Calculated properties

According to BEEF-vdW, aluminum at the silicon position (AlSi) (next to 6 Fe, 1 Ir and 6 Si) in Fe₃IrSi₄ (space group R3) (1 out of 16) has a substitutional energy of 0.08 eV.
At the DFT (LDA) level, O substituting for Cl in CdSnSCl2 (space group Cmcm) (1 in 12) (remark: doubtful: it includes the strain energy of another functional's geometry) shows a substitutional energy of 0.88 eV.